First-principles data

1. orthorhombic HfTe₅ [Cmcm]: HSE06 with spin-orbit coupling HSE06+SOC band gap 0.03 eV, topological gap (HSE06) 0.03 eV
2. rhombohedral Sb₄Se₃ [R3̄m]: HSE06 with spin-orbit coupling HSE06+SOC band gap 0.08 eV, E_inv (HSE06, negative for inverted bands) -1.23 eV, topological gap (HSE06) 0.08 eV